Simulation summary

We ran r2SCAN+rVV10 on 1T-CrTe2 (space group P-3m1, #164) and found that its ΔE_f is -0.36 eV atom⁻¹. We ran r2SCAN meta-GGA on GeSiO4 (space group I41md) and found that its lowest q = 0 optical phonon frequency ν_opt (minus sign if imaginary) is 199.5 cm^-1, its mean phonon thermal conductivity κ_ph at a temperature of 300 K is 33.28 W/m·K, its κ_lat ⊥ c at 300 K is 29.55 W/m·K, its lattice thermal conductivity κ_L along c at 300 K is 40.76 W/m·K and its orientation-averaged phonon thermal conductivity at 300 K for isotopically pure material is 34.52 W/m·K. We ran r2SCAN meta-GGA on In2Ti2O7 (indium titanium oxide) (space group C2/m, #12) and found that its hole effective mass at 18° from the a axis is 1.7 mₑ, its hole effective mass along the b axis is 3.0 mₑ and its effective hole mass along a direction tilted 18° from the normal to the a–b plane is 3.5 mₑ. We ran r2SCAN meta-GGA on ScTaB3 (scandium tantalum boride) (space group Cmcm, #63) and found that its Sc 3d PDOS at E_F (states/eV/Sc atom) is 0.52, its Ta 5d PDOS at E_F (states/eV/Ta atom) is 0.49 and its B 2p PDOS at E_F (states/eV/B atom) is 0.093.